Computed values

Au4GaBi2Sb [P2/m]
functional: r2SCAN meta-GGA
field gradient Vzz (Ga): -4.00 ×10²¹ V/m²
field gradient's asymmetry (Ga): 0.73
quadrupole coupling size (Ga): 16.5 MHz
highest NQR line (Ga): 8.96 MHz
field gradient Vzz (Sb): 6.24 ×10²¹ V/m²
field gradient's asymmetry (Sb): 0.47

monoclinic B4 Ba1 Bi2 O10 [P2_1/c, #14], (010) face, top layer a half-occupied layer of O, then O, BaBO2, B, BO, Bi, O, Bi, BO, 2 O, 2 O, BO, Bi, O, Bi, BO, B, BaBO2, O and 4 O, from the bulk band edges
functional: r2SCAN meta-GGA
surface electron affinity: 2.56 eV

Ba5As2OTe [P4/mmm], on the lattice of Ba5Sb2OTe
functional: LAK
calculated smallest direct gap: 0.971 eV

orthorhombic F5 H8 N2 Ti1 [Pnma, #62]
functional: r2SCAN+U+rVV10
calculated least direct gap: 2.08 eV

monoclinic Ba3 Hf1 O5 [C2, #5]
functional: r2SCAN meta-GGA
density: 6.91 g/cm³
energy above competing phases: 8 meV/atom
cohesive energy: 6.23 eV/atom

tetragonal Al1 Cu4 La2 Si3 [P-4m2, #115]
functional: r2SCAN meta-GGA
shear modulus: 66.6 GPa
Young's modulus: 166 GPa
Poisson ratio: 0.24
density: 6.17 g/cm³
hydrostatic bulk modulus: 108 GPa
universal anisotropy index: 0.51

tetragonal sodium sulfhydrate [P4/nmm, #129]
functional: HSE06+D3
calculated band gap: 4.22 eV

La2Y3Rh2 [C2/m]
functional: r2SCAN meta-GGA
states at the Fermi level per eV per atom of its element (La 5d): 1.18
states at the Fermi level per eV per atom of its element (La 4f): 0.10
states at the Fermi level per eV per atom of its element (Y 4d): 0.82
states at the Fermi level per eV per atom of its element (Rh 4d): 0.19

tetragonal Cd1 Mg2 Te5 Zn2 [I-4m2, #119]
functional: HSE06 hybrid DFT
calculated band gap: 2.27 eV

spodiosite-type Ca2CrO4Cl, temperature: 300 K
functional: r2SCAN+U
isochoric heat capacity: 2.17 MJ/(m³ K)

monoclinic B5 Ca2 Fe3 [C2, #5]
functional: r2SCAN meta-GGA
largest spin moment within a sphere: 1.62 μB

Ba2AuGaP [P21/m]
functional: r2SCAN+rVV10
field gradient Vzz (Ga): 8.03 ×10²¹ V/m²
field gradient's asymmetry (Ga): 0.23
quadrupole coupling size (Ga): 33.2 MHz
highest NQR line (Ga): 16.7 MHz
field gradient Vzz (P): 4.11 ×10²¹ V/m²
field gradient's asymmetry (P): 0.04

triclinic C17H18FeO [P1, #1]
functional: r2SCAN+rVV10
mean Bader basin volume (Fe): 10.3 Å³
mean Bader basin volume (H): 6.5 Å³
mean Bader basin volume (C): 9.9 Å³
mean Bader basin volume (O): 18.2 Å³

BSe [P-3m1]
functional: r2SCAN+rVV10
exfoliation energy: 16.3 meV/Å²
exfoliation energy: 37 meV/atom
exfoliation energy from a better stacking: 17.7 meV/Å²
layer ionisation energy: 5.91 eV

trigonal As1 Ge1 In1 S1 [P3m1, #156]
functional: r2SCAN+rVV10
elastic constant (C11): 106 GPa
elastic constant (C12): 26.5 GPa
elastic constant (C13): 15.7 GPa
elastic constant (C33): 27.6 GPa
elastic constant (C44): 12.3 GPa
elastic constant (C14): -7.3 GPa

trigonal C2 Nb3 Sn2 Ti1 [P3m1, #156], (10-11) face
functional: r2SCAN meta-GGA
surface energy: 1.74 J/m²

GeBrF [P21/m]
functional: r2SCAN+rVV10
field gradient Vzz (Ge): -12.8 ×10²¹ V/m²
field gradient's asymmetry (Ge): 0.35
quadrupole coupling size (Ge): 60.5 MHz
highest NQR line (Ge): 9.99 MHz
field gradient Vzz (Br): 29.4 ×10²¹ V/m²
field gradient's asymmetry (Br): 0.19

cubic holmium oxide (110)/cubic silicon(110) heterojunction
functional: r2SCAN+rVV10 with HSE06 band edges
remark: 4f levels left out
valence offset (film less substrate): -3.80 eV
conduction offset (film less substrate): 0.623 eV

rhombohedral In1 Si1 Te1 [R-3m, #166], I_Te center, at the allowed chemical potentials that minimize its formation energy
functional: r2SCAN+rVV10 with HSE06 band edges
formation energy with Fermi level at valence band top (charge +1): 0.19 eV
formation energy with Fermi level at valence band top (charge 0): 1.08 eV
formation energy with Fermi level at valence band top (charge -1): 2.31 eV

SnGe5C2 [Cmm2], at 8 GPa
functional: DFT (PBEsol)
lowest optical phonon at the zone centre (negative if imaginary): 43.55 cm⁻¹

monoclinic O6 Sr2 Ti1 Zr1 [C2/m, #12]
functional: MACE-MPA-0+D3(BJ) (machine-learned potential)
volume: 13.1 Å³ per atom

Mo(PO4)F [C2/m]
functional: r2SCAN+U
distance to the next valence band of its spin: 0.29 eV

Pd2Au3Bi2 [P-1]
functional: r2SCAN meta-GGA
states at the Fermi level: 0.39 per eV per atom

La2Rh3Si [R-3m]
functional: r2SCAN meta-GGA
mean Bader basin volume (La): 19.4 Å³
mean Bader basin volume (Rh): 19.0 Å³
mean Bader basin volume (Si): 15.2 Å³

SrGaH5 [Pnma], at 300 K
functional: r2SCAN meta-GGA
cubic forces at classical thermal displacements percent of harmonic: 22

orthorhombic Bi1 Er1 Ge1 O5 [Pbca, #61]
functional: r2SCAN meta-GGA
quadrupole coupling size (Ge): 17.2 MHz
highest NQR line (Ge): 2.69 MHz

BaLa2MnO6 [P21]
functional: r2SCAN+U
energy of formation: -3.08 eV per atom

rhombohedral Co12 Nb2 Ta1 Ti1 [R3m, #160], neutral Ti_Co center (next to 8 Co, 3 Nb and 1 Ti), supercell of 48 atoms
functional: SG4
density of states within about 0.4 eV of the Fermi level: 1.129 states/eV per atom

AuNiO2 [R-3m]
functional: r2SCAN+rVV10
net moment: 0.25 μB per atom

monoclinic At2 Cd1 [C2/m, #12]
functional: r2SCAN+rVV10
volume: 38.7 Å³ per atom

Rb2SrRu2O7 [I4/mmm]
functional: r2SCAN meta-GGA
mean electron mass: 0.26 electron masses

monoclinic O12 Rb2 Se4 Zn3 [P2_1/c, #14]
functional: B3LYP
calculated band gap: 5.94 eV